Calculated properties

Zr6ZnBi2 [P-62m]; PBEsol; Allen–Dynes log-average phonon frequency (SOC included): 14.3 meV; λep⟨(ħω)²⟩ including spin–orbit effects: 60 meV²
1T-SnSeS, terbium on the tin site, in the growth limit that most favours this defect; r2SCAN+rVV10 with HSE06 band edges (remark: further charges may be stable); defect formation energy with EF halfway between the VBM and CBM: 1.37 eV
ZrNiAl-type LaPdSn; r2SCAN; heat of formation: -0.98 eV atom⁻¹
mackinawite (FeS), evaluated at temperature T = 600 K; r2SCAN+rVV10; frequency at 50% cumulative lattice thermal conductivity for 100 nm grains: 65 1/cm; frequency at 90% cumulative lattice thermal conductivity for 100 nm grains: 145 1/cm
melt-quenched amorphous Hf0.5La0.39Si0.11O1.182N0.415; r2SCAN+rVV10 (remark: a learned potential made the glass); Cahill-Pohl lower limit to the thermal conductivity at room temperature: 0.79 W/(m K); high-T Cahill-Watson-Pohl minimum thermal conductivity: 0.85 W/(m K); longitudinal elastic wave speed: 4.48 km s⁻¹; transverse speed of sound: 2.32 km s⁻¹
Li2MnP4O12 [Pnma]; r2SCAN+U; effective mass of holes in the b direction: 38 m₀; hole effective mass along the c axis: 42 m₀
Cd2Cr3O8 [P-1]; r2SCAN+U; E_above_hull: 57 meV/atom; theoretical density: 5.65 g/cm3
Zr6InSb2 [P-62m]; r2SCAN; electronic DOS at the Fermi energy: 0.32 per eV per atom
B1 SrTe, vacancy on the strontium sublattice; r2SCAN+rVV10 with HSE06 band edges; (−1/−2) thermodynamic transition level above the valence band edge: 0.79 eV; (−1/−2) thermodynamic transition level below the conduction band edge: 1.66 eV
ZnHgSe2 [Cm]; LDA; lowest ω_opt(Γ) (< 0 if imaginary): 20.21 1/cm
RaSr4Ti5O15 [P4/mmm]; r2SCAN; r2SCAN band gap without spin-orbit coupling: 2.22 eV
C10H10LiNO3 [C2]; r2SCAN+rVV10 and r2SCAN; stiffness coefficient c46: 1.2 GPa